We ran r²SCAN on CaGaIn5 (P4/mmm) and found that its bulk modulus K is 43 GPa.
We ran r²SCAN on BaIn2Mg2N4 (I4_1/a) and found that its volumetric mass density is 5.67 g cm⁻³, its E_hull (compound itself excluded from the hull) is 24 meV/atom and its atomization energy per atom is 3.85 eV/atom.
We ran Tersoff (force field) on zinc monoxide (P6_3mc) (-0.5% biaxial strain in the (11-20) plane) and found that its lowest zone-centre optic mode frequency (negative when imaginary) is 37.81 cm-1.
When LaPd2Sb2Sr (P6_3/mmc) is calculated with r2SCAN+rVV10, the (ρλ)_max (worst transport axis) is 866 ×10⁻¹⁶ Ω m².
We ran rVV10 on Br3H2ISc2 (P3m1) (remark: without LO-TO splitting) and found that its highest-frequency Γ mode without LO–TO splitting is 949 cm-1.
We ran r²SCAN on Ca2N3P (Cmce) and found that its max. phonon frequency is 1111 cm-1, its frequency of the highest longitudinal optical (LO) mode at the Γ point is 1111 cm-1, its average phonon frequency is 439 cm-1, its first-moment Debye temperature is 843 K, its width of the widest forbidden frequency range between phonon bands is 170 cm-1 and its zero-point energy (ZPE) is 81.7 meV/atom.
When La3Ni8Sr (R3m) is calculated with r²SCAN, the intraband plasma frequency is 2.92 eV, the root-mean-square Fermi velocity is 2.91 ×10⁵ m/s, the ρ_0λ product is 18.1 ×10⁻¹⁶ Ω m², the lowest Drude plasma frequency is 2.88 eV, the largest principal plasma frequency is 2.99 eV and the ρ × λ (best axis) is 17.3 ×10⁻¹⁶ Ω m².
We ran r2SCAN+rVV10 on W(110) bonded to corundum-structured In2O3(0001) (remark: this method failed a lab check: a work of adhesion's change between two substrates) and found that its work of separation is 2.21 J/m², its W_ad (capped at 2γ_metal) is 2.21 J/m² and its contact angle θ is 116 deg.
We ran r²SCAN on MnCm6Si2S14 (P3) and found that its m*_DOS (electrons) is 2.4 m_e, its N_c at 300 K is 9.1e+19 cm^-3, its energy separation to the next conduction band of the same spin is 0.11 eV, its hole effective mass is 11 m_e, its effective hole mass for density of states calculations is 9.7 m_e and its valence-band effective DOS at 300 K is 7.6e+20 cm^-3.
We ran r²SCAN on tetragonal silicon(IV) sulfide and found that its energy offset between the first and second valence bands is 0.19 eV.
We ran PBEsol with spin–orbit coupling on As2Sc3Te (P6_3/mmc) and found that its plasma frequency along the a axis is 3.6 eV and its plasma frequency ω_p along c is 0.59 eV.
When ordered CuSn0.5Si0.5As2 (I-42m) is calculated with DFT-LDA, the DOS within ~0.4 eV of E_F is 0.371 states/eV per atom.
When AlAuTe2 (Ibam) is calculated with r2SCAN+rVV10, the Bader volume averaged over Au sites is 28.7 Å³, the Bader volume averaged over Al sites is 8.3 Å³ and the Bader volume averaged over Te sites is 40.0 Å³.
We ran r2SCAN+U on manganese pyroantimonate (Fd-3m) (at 300 K) and found that its median mean free path of heat-carrying phonons is 16 nm, its median v_g (heat carriers) is 3.4 km/s and its τ_median of heat-conducting phonons is 4.9 ps.
When CdC7H2O6·3H2O (P1) is calculated with r²SCAN, the total (electronic + ionic) dielectric constant is 5.2.
We ran r2SCAN+rVV10 on Se5Y2 (Cmcm) and found that its modulus of rigidity (G) is 32 GPa and its modulus of elasticity is 82 GPa.
When C4TaUZr2 (R3m) is calculated with r²SCAN, the volumetric mass density is 10.33 g cm⁻³, the E_hull (compound itself excluded from the hull) is 31 meV/atom, the atomization energy per atom is 7.68 eV/atom and the density of states at the Fermi level is 0.43 per eV per atom.
When indium selenobromide (C2/m) is calculated with r2SCAN+rVV10, the atomic volume is 30.9 Å^3/atom.
We ran r2SCAN with spin–orbit coupling on F4O2ReTl (P-42_1m) and found that its spin-orbit-induced spin splitting in the valence band is 5 meV and its CB spin splitting is 47 meV.
When CaNi2 (P6/mmm) is calculated with r²SCAN, the formation energy per atom is -0.01 eV/atom.
We ran HSE on a Si dopant on a Ga site (SiGa) in ordered GaAs0.875P0.125 (F-43m) (site 16e at 0.13 0.13 0.13) and found that its (0/+1) level relative to the valence band maximum is 1.49 eV and its (0/+1) level's depth below the conduction band minimum is 0.00 eV.
When C10H8N4O14SYb2 (C2/c) is calculated with HSE, the calculated smallest direct band-gap energy E_g,dir is 3.96 eV.
When the crystalline MoTaN2–amorphous HfSiO4 interface, with 4.5 interfacial O atoms per nm² is calculated with r2SCAN with HSE06 band edges (remark: a learned potential made the glass; doubtful), the p-type barrier height is 3.732 eV.
We ran r2SCAN+U on Cs3CuO3 (Pbca) and found that its magnetic moment per atom is 0.00 μB per atom.
When Co3Si5P (P-3m1) (partner: Cu(111)) is calculated with r2SCAN+rVV10, the DFT (r2SCAN+rVV10) work of adhesion to the copper (111) surface is 2.37 J/m², the r2SCAN+rVV10 wetting ratio with Cu(111) is 0.64 and the γ_int with Cu(111) (r²SCAN+rVV10) is 0.20 J/m².
We ran HSE on Cu3Au-type Pt3Sn (+1% biaxial strain in the (111) plane) and found that its lowest zone-centre optic mode frequency (negative when imaginary) is 87.70 cm-1.
Experiment gives CdCu2S4Si (Pmn21) a density of 4.27 g/cm³ (orthorhombic, X-ray density). We ran r²SCAN on wurtz-stannite CdCu2S4Si and found that its volumetric mass density is 4.30 g cm⁻³, its E_hull (compound itself excluded from the hull) is -17 meV/atom and its atomization energy per atom is 3.80 eV/atom.
When a (100) slab of AuNi2Zn (about 8 Å thick (on the ordered crystal's own axes), with Pt for the outermost Au) is calculated with HSE, the calculated band gap E_g is 0.00 eV.
We ran r2SCAN+U on Cu2O24P6TeV3 (P1) and found that its Cu 3d electron count per atom (filled states) is 9.3, its mean energy of the filled copper 3d states measured from the valence band edge is -2.43 eV, its V 3d electron count per atom (filled states) is 3.0, its mean energy of the filled vanadium 3d states measured from the valence band edge is -3.18 eV, its P 3p electron count per atom (filled states) is 1.0 and its mean energy of the filled phosphorus 3p states measured from the valence band edge is -6.73 eV.
We ran r²SCAN on Pt9AgIn2 (P4/mmm) and found that its imaginary part of the interband dielectric function at 0.5 eV is 88, its imaginary part of the interband dielectric function at 0.75 eV is 57, its imaginary part of the interband dielectric function at 1 eV is 46, its imaginary part of the interband dielectric function at 1.25 eV is 33, its imaginary part of the interband dielectric function at 1.5 eV is 31 and its imaginary part of the interband dielectric function at 2 eV is 26.
Measurements on ZrN (Fm-3m) find a bulk modulus of 248 GPa. When rock-salt zirconium(III) nitride (Fm-3m) is calculated with GGA-PBEsol, the bulk modulus K is 270 GPa.
Measurements on V2N (P-31m) find a formation enthalpy of -264.5 kJ/mol (298 K). We ran optB88-vdW on β-V2N (P-31m) (remark: doubtful: it includes the strain energy of another functional's geometry) and found that its formation energy per atom is -1.08 eV/atom.